DFT results

r²SCAN predicts that Y2BiOsO8 in Cmmm has a cell volume V of 336.0 Å³ and a number of formula units Z of 2. vdW-DF gives LaCdPS in R-3m a cell volume V (hexagonal axes, Z = 6) of 637.6 Å³. GGA-PBEsol predicts that TlBiSe2 in I4/mcm has a cell volume V (16 atoms) of 455.8 Å³ and a volume per atom of 28.49 Å³. GGA-PBEsol gives Cs2SeF4Cl2 in I4/m a cell volume V of 511.7 Å³, a number of atoms in the cell of 18 and a volume per atom of 28.43 Å³. r²SCAN predicts that the Mg-Rh-Al compound MgRh4Al3 in Cmmm has a cell volume V (Z = 2) of 215.6 Å³. MS-PBEl predicts that K2AuBr2Cl2 in Cmmm has a cell volume V of 492.9 Å³ and a number of atoms in the cell of 14. GGA-PBEsol predicts that scandium nickel carbide (Sc3NiC4) in Immm has a cell volume V of 173.6 Å³ and a number of atoms in the cell of 16. GGA-PBEsol predicts that Al5NP3Sb in Cm has a cell volume V of 384.1 Å³, a number of atoms in the cell of 20 and a volume per atom of 19.21 Å³. r2SCAN+rVV10 gives zinc zirconium telluride (ZnZrTe) in P4/nmm a cell volume V (6 atoms) of 130.0 Å³. r2SCAN+rVV10 gives (NH4)3Si4H8Cl3 in P2 a cell volume V (Z = 2) of 661.2 Å³. r²SCAN gives thallium orthosilicate in P42/n a cell volume V of 400.0 Å³ and a number of formula units Z of 2. HSE06 predicts that Cu6Cd3Sb4S12 in R3 has a cell volume V (hexagonal axes, Z = 3) of 1656 Å³ and a volume per atom of 22.08 Å³. r2SCAN+rVV10 gives cobalt aluminum sulfide (Co2Al2S5) in R3m a cell volume V (hexagonal axes, Z = 24) of 3774 Å³. HSE06 predicts that SnGe6Pb in R3m has a cell volume V (hexagonal axes, 24 atoms) of 635.9 Å³ and a volume per atom of 26.50 Å³. LDA gives L10 CrPt a cell volume V (2 atoms) of 25.99 Å³. r2SCAN+rVV10 predicts that palladium thiophosphate in P-3m1 has a cell volume V (13 atoms) of 297.1 Å³. GGA-PBEsol predicts that luzonite Ga3AlAs4 has a cell volume V of 181.8 Å³ and a number of formula units Z of 1. HSE06 predicts that lanthanum chromium vanadium oxide (La8CrV7O32) in P1 has a cell volume V (48 atoms) of 666.2 Å³. r2SCAN+U gives zinc manganite in I41/amd a cell volume V (28 atoms) of 303.2 Å³. r²SCAN gives the Nb-Zn compound Nb8Zn in I4/mmm a cell volume V of 317.3 Å³ and a number of formula units Z of 2. r²SCAN gives Ca2Pd3In in R-3m a cell volume V (hexagonal axes, Z = 3) of 364.6 Å³. GGA-PBEsol gives cubic BaZrO3 in Pm-3m a cell volume V of 73.05 Å³ and a number of atoms in the cell of 5. r²SCAN predicts that Ca2Cd15Al2Si6O32 in P-1 has a cell volume V (57 atoms) of 758.7 Å³. r2SCAN+rVV10 gives C10H17NO6 in P21 a cell volume V of 536.5 Å³, a number of formula units Z of 2 and a volume per atom of 7.890 Å³. rVV10+SOC predicts that YSc2Ti3Pt3 in Amm2 has a cell volume V of 353.5 Å³, a number of formula units Z of 2 and a volume per atom of 19.64 Å³. r²SCAN predicts that the Hf-Ir-Pd-Sn compound Hf7IrPd16Sn8 in Fm-3m has a cell volume V (128 atoms) of 2231 Å³. HSE06 gives anatase titanium dioxide a cell volume V of 135.6 Å³ and a number of formula units Z of 4. r2SCAN+rVV10 predicts that C7H5KO5S in P-1 has a cell volume V of 414.6 Å³ and a number of atoms in the cell of 38. rev-vdW-DF2 predicts that sodium palladium bromide (Na2PdBr6) in P-31m has a cell volume V of 250.5 Å³ and a number of atoms in the cell of 9. r²SCAN gives ordered LiTa0.5Nb0.5O3 in R3 a cell volume V (hexagonal axes) of 316.1 Å³ and a number of atoms in the cell of 30. PET-OMAD-S (machine-learned potential) gives calcium zirconium tin sulfide (Ca2ZrSnS6) in P21/c a cell volume V of 431.7 Å³ and a number of formula units Z of 2. HSE06 predicts that Ti2NbCN2 in Imm2 has a cell volume V of 119.6 Å³ and a number of formula units Z of 2.